Calculated properties

When ZnGa3GeP5 (space group C2221) is calculated with r²SCAN, the total spin moment is 0.00 μB per formula unit.
When C6H8Cl2CuN2 (space group C2/m, monoclinic) is calculated with r2SCAN+rVV10, the total spin moment per formula unit is 0.00 μB.
We ran HSE06 on Mg3Al4O9 (magnesium aluminum oxide) (space group P-1, triclinic) and found that its magnetic moment is 0.00 μB/formula unit.
When BaCaMn2O6 (barium calcium manganese oxide) (space group P4/mmm, tetragonal) is calculated with HSE06 (remark: not the ground state), the total spin moment per formula unit is 6.01 μB.
When Hg3S2 (space group C2/m) is calculated with r2SCAN+rVV10, the total magnetic moment is 0.00 μB/formula unit.
We ran r²SCAN on Cu2GaVSe4 (copper gallium vanadium selenide) (space group I-4, tetragonal) (remark: another spin order may be lower) and found that its magnetic moment is 2.0 μB/formula unit.
We ran r²SCAN on FeCo2Ni5 intermetallic (space group P2/m, monoclinic) (remark: another spin order may be lower) and found that its magnetic moment is 10.11 μB/formula unit.
When kotoite-type trinickel diborate is calculated with PBE+D3 (remark: D3 may have made this false; in its own antiferromagnetic order), the total spin moment is 0.00 μB per formula unit.